Calculated properties

r²SCAN+rVV10 gives La2RhS (Cmcm) an interband ε2 (0.5 eV) of 34, an interband ε2 (0.75 eV) of 29, an interband ε2 (1 eV) of 27, an interband ε2 (1.25 eV) of 22, an interband ε2 (1.5 eV) of 18 and an interband ε2 (2 eV) of 12. r2SCAN predicts that Mg3Cu4 (I4/mmm) has a states at the Fermi level of 0.31 per eV per atom.